Q: What does r2SCAN+rVV10 with HSE06 band edges give for a Cu2ZnGeSe4 (101)/CuInS2 (101) heterostructure?
A: The valence band offset Ev(film) − Ev(substrate) is 0.535 eV and the conduction band offset Ec(film) − Ec(substrate) is 0.142 eV.

Task: estimate the r2SCAN+rVV10, for the best-conducting or the mean polarisation result for CaSc4Se4I2 [P-3m1, #164].
Answer: first plasmon energy Ep (best-conducting or mean polarisation) 2.10 eV

Task: estimate the r²SCAN result for BaPd5As2 [Immm, #71].
Answer: reflectance (λ = 450 nm) 43 %, reflectance (λ = 550 nm) 44 %, reflectance (λ = 633 nm) 44 % and reflectance (λ = 650 nm) 44 %

Q: What does r2SCAN+rVV10 give for ordered InSb0.5As0.5 [I-42d, #122]?
A: The first moment of the normalized phonon density of states is 132 cm^-1, the Debye temperature from the mean phonon frequency is 252 K, the largest phonon DOS gap is 17 cm^-1, the zero-point energy (ZPE) is 24.5 meV/atom and the specific isochoric heat capacity cv at T = 298 K is 0.225 J/g·K.

Task: estimate the r2SCAN+rVV10 with HSE06 band edges result for the Bi self-interstitial in stibnite-type bismuth(III) sulfide.
Answer: zero-phonon line for hole capture in charge state +1 1.08 eV, Franck-Condon shift dFC for capture of a hole by a center of charge +1 0.27 eV, average vibrational quantum for hole capture by a center of charge +1 21 meV, lower bound on the Huang–Rhys factor S for hole capture in charge state +1 12.9, classical NMP hole-capture barrier (initial charge state +1) 0.61 eV and luminescence band maximum for radiative capture of a hole by the defect with charge +1 0.81 eV

Task: estimate the r2SCAN+U result for marinite lithium manganese sulfate.
Answer: elastic stiffness C44 40.6 GPa, elastic stiffness C55 22.7 GPa, elastic stiffness C66 25.1 GPa, elastic stiffness C15 3.0 GPa, elastic stiffness C25 0.2 GPa and elastic stiffness C35 -1.8 GPa

Q: What does r²SCAN give for MgIn2HfO6 [R3, #146]?
A: The max. EO coefficient rij is 2.49 pm/V, the maximum electro-optic figure of merit n³r is 20.7 pm/V and the highest n³r normalized by the relative permittivity in the field direction is 1.50 pm/V.

Task: estimate the r²SCAN result for Ho3Cu4Sn4 [C2/m] (remark: 4f moments left out).
Answer: magnetic moment per atom 0.0 μ_B/atom

Q: What does r2SCAN with HSE06 band edges give for a Ge-for-As substitution in CdSb-type zinc monoarsenide?
A: The (0/-1) acceptor level above the valence band is 0.01 eV and the (0/-1) acceptor level below the conduction band is 0.90 eV.

Q: What does r²SCAN give for Zr3Ir2Cu [Cmmm, #65]?
A: The imaginary dielectric function ε2 (interband only) at 3 eV is 8.7 and the imaginary dielectric function ε2 (interband only) at 5 eV is 14.

Q: What does vdW-DF2 give for TiIrCoSi [F-43m, #216] (remark: not the ground state)?
A: The max. atomic spin moment ms is 1.465 μB.

Q: What does PBEsol give for In3Al2AsSb4 [Imm2, #44] (cell parameters taken from In3Ga2AsSb4)?
A: The optical absorption threshold at 10 per micron is 1.417 eV, the power reflection coefficient at 589 nm is 42.31 %, the refractive index at 589 nm is 4.130, the extinction coefficient κ (λ = 589 nm) is 1.522, the refractive index at 193 nm is 0.720 and the extinction coefficient κ (λ = 193 nm) is 2.129.